DFT results

NaLi2As (Fm-3m) by PBEsol => formation energy from the elements -0.6 eV/atom
CuNi3Se8 (C2/m) by r²SCAN => formation energy from the elements -0.2 eV/atom